DFT results

R-3m Bi(0001) on P63/mmc Cd(0001) was studied in r2SCAN+rVV10, where its work of separation (WoS) equals 0.579 J/m^2, its minimum interfacial distance equals 3.07 angstrom and its work function of Bi minus that of Cd equals 0.356 eV.
Pm-3m ScPt(110) on P212121 As2O5(101) was studied in r2SCAN+rVV10 (remark: this method failed a lab check: work of separation), where its work of separation (WoS) equals 3.28 J/m^2.
Pm-3m LaAlO3(110) on P42/mnm ZnF2(110) was studied in r2SCAN+rVV10, where its work of separation (WoS) equals 1.74 J/m^2, its minimum interfacial distance equals 1.85 angstrom and its potential step due to the interface dipole equals -0.93 eV.
a PdS$_{2}$(001) (Pbca)/Si(110) (Fd-3m) stack, coincidence cell 2 was studied in r2SCAN+rVV10, where its work of separation (WoS) equals 1.13 J/m^2, its minimum interfacial distance equals 2.16 angstrom and its potential step due to the interface dipole equals 0.0872 eV.
a Nb$_{5}$Se$_{4}$(110) (I4/m)/CaSe(100) (Fm-3m) stack was studied in r2SCAN+rVV10 (remark: this method failed a lab check: work of separation), where its work of separation (WoS) equals 0.561 J/m^2.
a RhTe(10-10) (P6$_{3}$/mmc)/W(110) (Im-3m) stack was studied in r2SCAN+rVV10, where its work of separation (WoS) equals 3.67 J/m^2, its minimum interfacial distance equals 2.58 angstrom and its work function of RhTe minus that of W equals -0.208 eV.
a CuAu$_{3}$(100) (Pm-3m)/Zr$_{2}$Si(001) (I4/mcm) stack was studied in r2SCAN+rVV10, where its work of separation (WoS) equals 4.19 J/m^2, its minimum interfacial distance equals 2.42 angstrom and its work function of CuAu$_{3}$ minus that of Zr$_{2}$Si equals 0.593 eV.
a K$_{2}$O(111) (Fm-3m)/SrMoO$_{4}$(001) (I4$_{1}$/a) stack was studied in r2SCAN+rVV10, where its work of separation (WoS) equals 0.306 J/m^2, its minimum interfacial distance equals 2.65 angstrom and its potential step due to the interface dipole equals -1.37 eV.
a Ba$_{3}$Nb$_{2}$O$_{8}$(0001) (R-3m)/NiPS$_{3}$(001) (C2/m) stack was studied in r2SCAN+rVV10, where its work of separation (WoS) equals 0.33 J/m^2, its minimum interfacial distance equals 3.53 angstrom and its potential step due to the interface dipole equals -0.46 eV.
a Cr(100) (Im-3m)/InBi(001) (P4/nmm) stack was studied in r2SCAN+rVV10, where its work of separation (WoS) equals 1.66 J/m^2, its minimum interfacial distance equals 2.76 angstrom and its work function of Cr minus that of InBi equals -0.73 eV.
a ThTe(100) (Pm-3m)/ScTe(10-11) (P6$_{3}$/mmc) stack was studied in r2SCAN+rVV10, where its work of separation (WoS) equals 1.96 J/m^2, its minimum interfacial distance equals 3.08 angstrom and its work function of ThTe minus that of ScTe equals 0.38 eV.
Within r2SCAN+rVV10, a TaSb$_{2}$(001) (C2/m)/Ni$_{3}$Sn$_{4}$(20-1) (C2/m) stack is found to have a work of separation (WoS) of 2.50 J/m^2, a minimum interfacial distance of 2.47 angstrom and a work function of TaSb$_{2}$ minus that of Ni$_{3}$Sn$_{4}$ of -0.61 eV.
Within r2SCAN+rVV10, a RhTe(10-10) (P6$_{3}$/mmc)/Pt$_{2}$Si(112) (I4/mmm) stack is found to have a work of separation (WoS) of 1.79 J/m^2, a minimum interfacial distance of 2.39 angstrom and a work function of RhTe minus that of Pt$_{2}$Si of -0.51 eV.
a SrTl(110) (Pm-3m)/Zr$_{3}$O(0001) (R-3c) stack, coincidence cell 3 was studied in r2SCAN+rVV10, where its work of separation (WoS) equals 2.13 J/m^2, its minimum interfacial distance equals 3.04 angstrom and its work function of SrTl minus that of Zr$_{3}$O equals -1.26 eV.
Sn$_{2}$Bi$_{2}$Se$_{5}$ in bilayer form was studied in r2SCAN+rVV10 (remark: this method failed a lab check: work of separation), where its reversible work of separation per unit interface area equals 0.307 J/m^2.
Within r2SCAN+rVV10, Bi(0001) on HfO2(110) (polar orthorhombic hafnia structure) (remark: this method failed a lab check: a work of adhesion's change between two substrates) is found to have an interfacial cleavage energy of 0.560 J/m^2, a work of adhesion (capped at twice the metal surface energy) of 0.557 J/m^2 and an equilibrium contact angle of 37.6 degrees.
Within r2SCAN+rVV10, a PtTe$_{2}$(0001) (P-3m1)/PbS(100) (Fm-3m) stack (remark: this method failed a lab check: work of separation) is found to have a work of separation (WoS) of 0.39 J/m^2.
Within r2SCAN+rVV10, C2/c Y2MoO6(100) on F-43m BN(110) is found to have a work of separation (WoS) of 1.34 J/m^2, a minimum interfacial distance of 1.49 angstrom and a potential step due to the interface dipole of -2.67 eV.
Within r2SCAN+rVV10, Fdd2 Y3Ge5(011) on P63/mmc Hf(10-11) is found to have a work of separation (WoS) of 3.06 J/m^2, a minimum interfacial distance of 2.66 angstrom and a work function of Y$_{3}$Ge$_{5}$ minus that of Hf of 0.420 eV.
Within r2SCAN+rVV10, a PtCoO$_{2}$(0001) (R-3m)/Lu$_{2}$Sn$_{2}$O$_{7}$(110) (Fd-3m) stack (remark: this method failed a lab check: work of separation) is found to have a work of separation (WoS) of 1.93 J/m^2.
a CdSiAs$_{2}$(110) (I-42d)/AlGaAs$_{2}$(112) (P-4m2) [zincblende (110)] stack, coincidence cell 3 was studied in r2SCAN+rVV10, where its interfacial separation energy per unit area equals 1.57 J/m^2, its minimum distance across the interface equals 2.40 angstrom and its interface dipole barrier equals -0.09 eV.
Within r2SCAN+rVV10, a Pt(110) (Fm-3m)/W$_{2}$C(111) (Pbcn) stack, coincidence cell 4 is found to have a work of separation (WoS) of 5.71 J/m^2, a minimum interfacial distance of 2.10 angstrom and a work function of Pt minus that of W$_{2}$C of 0.991 eV.
Within r2SCAN+rVV10, a CuInSe$_{2}$(101) (I-42d)/ScTaO$_{4}$(010) (P2/c) stack is found to have a work of separation (WoS) of 0.463 J/m^2, a minimum interfacial distance of 2.31 angstrom and a potential step due to the interface dipole of 0.649 eV.
Within r2SCAN+rVV10, a LiTl(111) (Pm-3m)/LaOF(101) (P4/nmm) stack (remark: this method failed a lab check: work of separation) is found to have a work of separation (WoS) of 0.78 J/m^2.
Au(111) on Ti2N(111) (anti-rutile structure) was studied in r2SCAN+rVV10 (remark: this method failed its lab check), where its interfacial cleavage energy equals 2.61 J/m^2 and its equilibrium contact angle equals 0 degrees.
Within r2SCAN+rVV10, an InPO$_{4}$(011) (Cmcm)/SrO(100) (Fm-3m) stack is found to have a work of separation (WoS) of 0.929 J/m^2, a minimum interfacial distance of 2.09 angstrom and a potential step due to the interface dipole of 1.93 eV.
a PdCoO$_{2}$(0001) (R-3m)/Pd(111) (Fm-3m) stack, coincidence cell 2 was studied in r2SCAN+rVV10, where its work of separation (WoS) equals 4.44 J/m^2, its minimum interfacial distance equals 2.74 angstrom and its work function of PdCoO$_{2}$ minus that of Pd equals -0.634 eV.
Within r2SCAN+rVV10, a NbN(100) (Fm-3m)/YCuO$_{2}$(11-22) (P6$_{3}$/mmc) stack (remark: this method failed a lab check: work of separation) is found to have a work of separation (WoS) of 1.48 J/m^2.
Ag(001) on HfSiO4(100) (zircon structure) was studied in r2SCAN+rVV10 (remark: this method failed a lab check: a work of adhesion's change between two substrates), where its interfacial cleavage energy equals 0.72 J/m^2, its work of adhesion (capped at twice the metal surface energy) equals 0.72 J/m^2 and its equilibrium contact angle equals 116 degrees.
Fm-3m NiSi2(110) on P-1 In4Sn3O12(100) was studied in r2SCAN+rVV10 (remark: this method failed a lab check: work of separation), where its work of separation (WoS) equals 1.34 J/m^2.
a SrNb$_{6}$O$_{16}$(010) (Amm2)/MnSe(100) (Fm-3m) stack was studied in r2SCAN+rVV10, where its work of separation (WoS) equals 0.59 J/m^2, its minimum interfacial distance equals 1.98 angstrom and its potential step due to the interface dipole equals 0.36 eV.
Fm-3m SrO(100) on Pnma GeSe(001) was studied in r2SCAN+rVV10, where its work of separation (WoS) equals 0.79 J/m^2, its minimum interfacial distance equals 1.87 angstrom and its potential step due to the interface dipole equals -2.32 eV.